Simulation summary

Crystal & Symmetry & Theory & Result \\
\hline
monoclinic AsGaO6Yb2 & C2/m & r2SCAN & unit cell volume 222.8 Å³; number of formula units Z 2 \\
orthorhombic cesium copper sulfide CsCu2S2 & Pnnm & rev-vdW-DF2 & unit cell volume (10 atoms) 225.2 Å³ \\
orthorhombic Cl2Li5PS4 & Amm2 & PBEsol & unit cell volume 433.5 Å³; number of atoms in the cell 24 \\
trigonal rubidium hexafluorogermanate & P-3m1 & HSE06 & unit cell volume (9 atoms) 148.0 Å³ \\